Simulation summary

Crystal  Symmetry  Method  Lattice thermal conductivity along the most conductive direction at room temperature from the Boltzmann transport equation with HSE06 [W m-1 K-1]
CdSiN2  Pna21, orthorhombic  HSE06 hybrid DFT  30.16